First-principles data

Calculations on TiPt2 in I4/mmm (in the HfPt2 lattice) with DFT (r2SCAN) yield a calculated band gap of 0.00 eV.

With r2SCAN with HSE06 band edges, we obtain for a C-for-P substitution (C_P) in InSiP3 in Pnma (4c position, (x, y, z) = (0.13, 0.25, 0.1), growth chemical potentials minimizing the defect's E_form) a formation energy with Fermi level in mid gap of 1.84 eV.

Calculations on Y3CuTe2 in C2/m with r2SCAN+rVV10 yield an interband ε2 (0.5 eV) of 53, an interband ε2 (0.75 eV) of 31, an interband ε2 (1 eV) of 22, an interband ε2 (1.25 eV) of 13, an interband ε2 (1.5 eV) of 7.9 and an interband ε2 (2 eV) of 5.6.

With DFT (r2SCAN), we obtain for NiAsS in P213 a field gradient Vzz (Ni) of -1.46 ×10²¹ V/m², a field gradient's asymmetry (Ni) of 0.00, a quadrupole coupling size (Ni) of 5.70 MHz, a highest NQR line (Ni) of 2.85 MHz, a field gradient Vzz (As) of 19.9 ×10²¹ V/m² and a field gradient's asymmetry (As) of 0.00.

Calculations on Na3Pu2TiS6 in C2/m with DFT (r2SCAN) yield a sizes of spin moments (with spin-orbit coupling, Pu) of 4.51 μB, a sizes of spin moments (with spin-orbit coupling, Ti) of 0.89 μB and a net spin moment (with spin-orbit coupling) of 10.69 μB per formula unit.

With DFT (r2SCAN), we obtain for PrCo3Ga2 in P6/mmm a bulk modulus of 118 GPa.

With DFT (r2SCAN), we obtain for La6RhAu3 in P21/c a states at the Fermi level of 0.96 per eV per atom.

Calculations on the Ga(010)/1L-WS2 contact with r2SCAN+rVV10 yield a unrelaxed work of separation of 0.353 J/m², a spacing of 3.10 Å and a work function of the contact of 4.80 eV.

With HSEsol, we obtain for Ti3MoS4Se2Te2 in Cm a magnetic moment of 0.17 μB/atom.

Calculations on YOF(0001) on a CuAlSe2(101) substrate with r2SCAN+rVV10 with HSE06 band edges yield a valence offset (film less substrate) of -2.86 eV and a conduction offset (film less substrate) of 1.49 eV.

Calculations on a (10-12)-oriented surface of Mo2Ga2C in P63/mmc (Mo termination above Ga) with DFT (r2SCAN) yield a tensile surface stress averaged over directions of 1.2 N/m.

With r2SCAN+rVV10, we obtain for C4H10Cl4O2W in Cc an elastic constant (C44) of 5.9 GPa, an elastic constant (C55) of 5.4 GPa, an elastic constant (C66) of 5.2 GPa, an elastic constant (C15) of 0.7 GPa, an elastic constant (C25) of 1.1 GPa and an elastic constant (C35) of 0.3 GPa.

With r2SCAN+U, we obtain for Ni2CrV3(PO4)6 in P1 an electrons per atom (filled shells, P 3p) of 1.0, a band centre from the valence band top (filled shells, P 3p) of -7.02 eV, an electrons per atom (filled shells, O 2p) of 5.0 and a band centre from the valence band top (filled shells, O 2p) of -4.82 eV.

Calculations on RaLaMgRuO6 in I-4 with DFT (r2SCAN) yield a quadrupole coupling size (Ru) of 8.58 MHz and a highest NQR line (Ru) of 2.57 MHz.

Calculations on a neutral P vacancy in B4P2AsSb in P-4m2 (32-atom cell, from the pure elements) with r2SCAN+D4 (remark: doubtful: it includes the strain energy of another functional's geometry) yield a formation energy of 5.12 eV.

Calculations on GeSi in P3112 (start: r²SCAN) with GW (G₀W₀@r2SCAN) yield a calculated band gap of 1.97 eV. In experiments on Si0.5Ge0.5 (alloy, amorphous), the optical gap is 1.45 eV (film, hydrogenated a-Si,Ge:H, about 50 at.% Ge, glow discharge, Tauc plot).

With r2SCAN+rVV10, we obtain for non-crystalline Ta18.7Si11.5O69.8 (remark: a learned potential made the glass) a density of 5.606 g/cm³, a Young's modulus of 76.404 GPa, a mean coordination of the cations of 4.891, a mean bond length of 1.837 Å and a formation energy of -2.995 eV/atom.

Calculations on Os3O5(OH) in Pmn21 with DFT (r2SCAN) yield a volume of 9.9 Å³/atom.

With hybrid DFT (HSE06), we obtain for BaY2O4 in Cmcm an electronic permittivity of 3.78, a refractive index of 1.94, a birefringence of 0.057, a reflectance below the gap of 0.103 and an electronic polarisability of 12.7 Å³ per formula unit.

Calculations on RbTlSnS3 in Cmcm with r2SCAN+rVV10 yield a field gradient Vzz (Rb) of 1.50 ×10²¹ V/m², a field gradient's asymmetry (Rb) of 0.15, a quadrupole coupling size (Rb) of 4.84 MHz, a highest NQR line (Rb) of 2.43 MHz, a field gradient Vzz (Tl) of 1.43 ×10²¹ V/m² and a field gradient's asymmetry (Tl) of 0.18.

With DFT (r2SCAN), we obtain for CoAg3C6As6 in P-31m a lowest optical phonon at the zone centre (negative if imaginary) of -53.46 cm⁻¹, a mean electronic relative permittivity of 7.430 and a long-wavelength refractive index (mean over directions) of 2.726.

With DFT (r2SCAN), we obtain for NiRh2Pt in I-4m2 an absorption of a small sphere in water (400 to 700 nm) of 8.6 μm²/μm³ and an absorption of a small sphere in water (700 to 1350 nm) of 1.9 μm²/μm³.

With r2SCAN+rVV10 shifted to the HSE06 gap, we obtain for C7H2NBr2Cl in P21/m a refractive index at 589 nm (at 41° from c) of 1.58, a refractive index at 589 nm (along b) of 2.04 and a refractive index at 589 nm (at 44° from a) of 2.23.

Calculations on C6H6S5 in P21/c with r2SCAN+rVV10 yield an energy above hull of 173 meV/atom, a cohesive energy of 4.39 eV/atom and a density of 1.80 g/cm³.

Calculations on valence-band holes in In3GaN4 in Cm with r2SCAN+SOC (remark: The undoped crystal's own electrons and holes change the coefficient by 10 μV/K or more up to 10¹⁹ per cm³ at 600 K and up to 10²⁰ at 900 K, and the second set's often at heavier doping and lower temperature too. Those values, of which some even have their sign reversed, hang on the gap, and on giving electrons and holes the same relaxation time. r2SCAN usually makes a gap too narrow. HSE06 gives these bands a gap of 1.02 eV) yield a highest power factor over relaxation time (300 K) of 12 ×10¹⁰ W/(m K² s), a highest power factor over relaxation time (600 K) of 35 ×10¹⁰ W/(m K² s) and a highest power factor over relaxation time (900 K) of 58 ×10¹⁰ W/(m K² s).

With r2SCAN+rVV10, we obtain for C13H24ClNO in P-1 a hole mass (at 26° from b) of 46 m_e.

Calculations on Na2CoSe2 in Ibam (T/K = 300) with DFT (r2SCAN) yield a frequency below which heat is carried in 100 nm grains (50%) of 41 cm-1 and a frequency below which heat is carried in 100 nm grains (90%) of 103 cm-1.

With r2SCAN+rVV10, we obtain for Na2PaPo3 in C2/m a sizes of spin moments (with spin-orbit coupling, Pa) of 1.04 μB.

With DFT (r2SCAN), we obtain for a (110)-oriented surface of Ti2CoGa in P4/mmm (slab thickness = 7.8 Å) a surface energy of 1.76 J/m2.

With hybrid DFT (HSE06), we obtain for marcasite-type RuTe2 in Pnnm a calculated least direct gap of 1.70 eV, a calculated band gap with spin-orbit coupling of 0.97 eV and a calculated least direct gap with spin-orbit coupling of 1.62 eV. When RuTe2 (phase not stated) is measured, the band gap is 0.25 eV.

Calculations on Y5Ag4Au in P4/mmm with DFT (r2SCAN) yield a formation energy of -0.45 eV/atom.

With r2SCAN shifted to the HSE06 gap, we obtain for Na2CuF5 in Imm2 a refractive index at 589 nm (along a) of 1.66, a refractive index at 589 nm (along b) of 1.48 and a refractive index at 589 nm (along c) of 1.49.